Calculated properties

CaMo2O4 (I41/amd) was studied in WC, where its magnetic moment equals 0.00 μB/formula unit.
WSiI$_2$Cl$_5$ (P2$_1$/m) was studied in r²SCAN+U+rVV10, where its magnetic moment equals 0.00 μB/formula unit.
Within r2SCAN, Bi$_2$Sr$_4$O$_9$ (P2$_1$/c) is found to have a magnetic moment of 0.00 μB/formula unit.
In$_4$RhSc$_5$ (P4/mmm) was studied in PBEsol (remark: doubtful), where its magnetic moment equals 0.38 μB/formula unit.